Calculated properties

crystal & space group & case & functional & remark & result & measured \\
\hline
hexagonal F14Sr4Zn3 & P-62m, hexagonal & - & DFT-r2SCAN & - & Kurtz–Perry effective second-harmonic generation coefficient dKP 0.03 pm/V; maximum second-order NLO coefficient d for co-polarized fundamental and SH waves 0.05 pm/V; Miller's ratio 0.014 pm/V & - \\
orthorhombic Al6TiW2 & C222, orthorhombic & - & EAM (force field) & doubtful: it relaxed to a cell whose proportions differ from the given one's by over 8% & volume per atom 17.5 A^3/atom & - \\
triclinic C4H4Cl2 & P-1, triclinic & under 4.5 GPa & HSE06+D3 & - & calculated band gap 3.06 eV & - \\
film of SrMg2As2 (0001) (P-3m1) on zinc selenide (111)A (F-43m), fit 2 & - & - & r2SCAN+rVV10 & - & work of interfacial separation 0.941 J m-2; closest atomic contact across the interface 2.55 Å; interface dipole barrier -0.641 eV & - \\
orthorhombic In2O4Sr & Pnma, orthorhombic & vacancy on the oxygen sublattice (VO), 4c site (0.48, 0.25, 0.28) & r2SCAN with HSE06 band edges & further charges may be stable & ZPL energy for hole capture by the +1 charge state 2.54 eV; reorganization energy for hole capture by the q = +1 defect 0.82 eV; ⟨ħω⟩ (h⁺ capture, initial q = +1) 42 meV; HR factor S, lower limit (h⁺ capture, charge state +1) 19.7; classical hole capture barrier (q = +1) 0.89 eV; vertical emission energy for radiative hole capture by the +1 state 1.71 eV & - \\
moissanite-6H (CSi) & - & - & DFT-HSE06 & - & calculated Eg^dir 4.12 eV & CSi (3C, F-43m): smallest direct gap 6.0 eV (298 K) \\
rhombohedral AgLa2Rh & R3m, rhombohedral & - & DFT-r2SCAN & - & dip position in the reflection spectrum 440 nm; dip reflectivity R_dip 44 % & - \\
La2O2(O2) & C2/m & O vacancy, site 4i at 0.15 0 0.86 & r2SCAN with HSE06 band edges & further charges may be stable & trap level Et − Ev (0/−) 2.19 eV; trap depth Ec − Et (0/−) 3.08 eV; trap level Et − Ev (−/2−) 2.24 eV; trap depth Ec − Et (−/2−) 3.04 eV & - \\
B2 CaCd & Pm-3m & - & DFT-r2SCAN & - & density 4.555 g/cc; average nearest-neighbor distance 3.305 Å; lattice parameter a 3.817 Å; shortest interatomic distance involving Cd 3.305 Å & a = 3.83 Å (bcc) \\
monoclinic Ba3Cu2O10PtY2 & C2/m, monoclinic & - & DFT-r2SCAN & - & average electron effective mass 26.00 m0 & - \\
monoclinic SrHPO3·H2O & P2_1/c, monoclinic & - & r2SCAN+rVV10 & - & Sr-site Vzz 5.70 ×10²¹ V/m²; strontium electric field gradient (EFG) asymmetry parameter 0.95; modulus of the strontium nuclear quadrupole coupling e²Qq/h 42.1 MHz; highest Sr NQR frequency 6.47 MHz; P-site Vzz 1.00 ×10²¹ V/m²; phosphorus electric field gradient (EFG) asymmetry parameter 0.14 & - \\
orthorhombic CuLi2S4Ta & Pmn2_1, orthorhombic & - & DFT-r2SCAN & - & hole effective mass along [001] 4.6 m0; hole effective mass along the a axis 5.7 m0; hole effective mass along the b axis 14 m0 & - \\
Fdd2 Ag2O3(110) on P-421m AgYTe2(101) & - & - & r2SCAN+rVV10 with HSE06 band edges & - & barrier height for holes going from Ag2O3 to AgYTe2 -1.14 eV; barrier height for electrons going from AgYTe2 to Ag2O3 -0.88 eV & - \\
tetragonal Ba2O9V5 & P4/mmm, tetragonal & - & r2SCAN+U & - & plasma frequency ωp 1.13 eV; RMS Fermi velocity 2.49 ×10⁵ m/s; ρ0 × λ 101 ×10⁻¹⁶ Ω m²; minimum plasma frequency 0.01 eV; largest principal plasma frequency 1.39 eV; ρλ product along the best axis 67.1 ×10⁻¹⁶ Ω m² & - \\
cubic AlCoLiV & F-43m, cubic & biaxial ε∥ = +1.2%, (001) plane & DFT-r2SCAN & - & lowest q = 0 optical phonon frequency ν_opt (minus sign if imaginary) 230.3 cm-1 & - \\
La3CSe2 & Fddd & - & r2SCAN+rVV10 & - & minimum La–C interatomic distance 2.72 Å; minimum La–Se interatomic distance 2.98 Å & - \\
hexagonal AgLuSi & P-62m, hexagonal & - & r2SCAN + SOC & The undoped crystal's own electrons and holes change the coefficient by 10 μV/K or more up to 10²¹ per cm³ at 300 K, up to 10²¹ at 600 K and up to 10²¹ at 900 K, and the second set's often at heavier doping and lower temperature too. Those values, of which some even have their sign reversed, hang on the overlap, and on giving electrons and holes the same relaxation time. r2SCAN can close a real gap. HSE06 gives these bands no gap & intrinsic Seebeck coefficient at room temperature -12 μV K⁻¹; intrinsic Seebeck coefficient at 600 K -11 μV K⁻¹; intrinsic Seebeck coefficient at 900 K -3 μV K⁻¹ & - \\
triclinic Cr3Se4 & P-1, triclinic & - & PET-OMat-S (machine-learned potential) & doubtful & heat of formation -0.49 eV atom⁻¹ & - \\
trigonal Co4Fe3Ge2 & P-3m1, trigonal & - & DFT-PBEsol & - & net magnetic moment μ 1.39 μB/atom & - \\
orthorhombic CH4N3Rb & Pnma, orthorhombic & valence-band holes & r2SCAN + SOC & - & (S²σ/τ)_max at room temperature 8.0 ×10¹⁰ W/(m K² s); (S²σ/τ)_max at T = 600 K 18 ×10¹⁰ W/(m K² s); (S²σ/τ)_max at T = 900 K 22 ×10¹⁰ W/(m K² s) & - \\
Hf3Ti2Al4 & C2/m & - & DFT-r2SCAN & - & minimum Ti–Al interatomic distance 2.62 Å; shortest Al–Al bond length 2.66 Å; minimum Hf–Al interatomic distance 2.90 Å & - \\
monoclinic C9H7AgN2 & P2_1, monoclinic & - & r2SCAN+rVV10 & - & hole effective mass along the b axis 5.4 m0; hole effective mass along a direction 3° from [101] 27 m0 & - \\
triclinic Ba2Na2O2S4U & P-1, triclinic & vacancy on the sulfur sublattice (VS), atomic position 2i: 0.32, 0.66, 0.82 & r2SCAN with HSE06 band edges & further charges may be stable & zero-phonon line (ZPL) for electron capture at q = +2 1.63 eV; E_rel (e⁻ capture at q = +2) 0.51 eV; average phonon energy ⟨ħω⟩ for electron trapping at a defect of charge +2 38 meV; HR factor S, lower limit (e⁻ capture, charge state +2) 13.5; classical electron capture barrier ΔEb (initial charge +2) 0.61 eV; emission peak energy for radiative electron capture in charge state +2 1.12 eV & - \\
tetragonal Ca2LuP3Pt7 & I-4m2, tetragonal & - & SevenNet-l3i5 (machine-learned potential) & without LO-TO splitting & maximum zone-center phonon frequency (no LO-TO splitting) 368 cm-1 & - \\